AuAg2In (P-3m1) / DFT-r2SCAN / volume of the unit cell (Z = 1): 75.60 Å³
BaZnSbF (P4/nmm) / r²SCAN+rVV10 / volume of the unit cell (Z = 2): 189.5 Å³